Compound  Symmetry  Method  Remark  Result
Pb2HfTiO6  Fm-3m  PBE+U  -  volume of the conventional unit cell 538.2 Å³; number of formula units Z 4
LiAlPI  R3m  LDA  -  volume of the conventional unit cell (hexagonal axes) 295.8 Å³; number of atoms in the cell 12
GaBS3  Cc  r²SCAN  -  volume of the conventional unit cell (20 atoms) 352.2 Å³
Pb4SnS5  C2/m  MACE-MPA-0 (machine-learned potential)  -  volume of the conventional unit cell 535.9 Å³; number of formula units Z 2; volume per atom 26.80 Å³
YMgO  Cmce  r²SCAN  -  volume of the conventional unit cell (Z = 8) 504.0 Å³; volume per atom 21.00 Å³
ZrTi3N3  Cm  r²SCAN  -  volume of the conventional unit cell 162.8 Å³; number of formula units Z 2
HfTa4MoAs6  P3m1  r²SCAN  -  volume of the conventional unit cell 209.9 Å³; number of formula units Z 1
V3MoO6  R3  PET-OMat-S (machine-learned potential)  doubtful: it relaxed to a cell whose proportions differ from the given one's by over 8%  volume of the conventional unit cell (hexagonal axes) 335.6 Å³; number of formula units Z 3; volume per atom 11.19 Å³
CsCuSe  Cmcm  r2SCAN+D4  -  volume of the conventional unit cell (12 atoms) 433.0 Å³
D019 WIr3  -  r²SCAN  -  volume of the conventional unit cell 115.5 Å³; number of formula units Z 2; volume per atom 14.44 Å³
HfSi3O8  C2/m  PET-OMAD-S (machine-learned potential)  -  volume of the conventional unit cell 213.5 Å³; number of atoms in the cell 24
FeGaGe2  Cmcm  r²SCAN  -  volume of the conventional unit cell 2954 Å³; number of formula units Z 40; volume per atom 18.46 Å³